Computed values

1. Co₃PdSe₈ in C2/m: r²SCAN+rVV10 energy above hull 42 meV/atom, cohesive energy 3.73 eV/atom, states at Fermi level 0.52 per eV per atom, unenhanced Sommerfeld coefficient 14.6 mJ/(mol K²), density 6.94 g/cm³
2. Ba₂AgAtO₆ in R3̄: DFT (r2SCAN) energy above hull 0.0 meV/atom, states at Fermi level 0.20 per eV per atom, unenhanced Sommerfeld coefficient 4.8 mJ/(mol K²), density 7.28 g/cm³, formation energy with spin-orbit coupling -1.474 eV/atom